First-principles data

| crystal | symmetry | system | theory | surface energy [J/m²] |
|---|---|---|---|---|
| Ru3CoNi2 | Cm | (010) surface, 5.2 Å film | MACE-MPA-0 (machine-learned potential) | 2.51 |
| YAuO2 | P63/mmc | (10-10) surface | r²SCAN | 0.81 |